ZrAuAl5 (P4/mmm) | HISS | unit cell volume (Z = 1): 123.4 Å³
BaLu2Co2O7 (C2/m) | PBE+U | unit cell volume (48 atoms): 580.3 Å³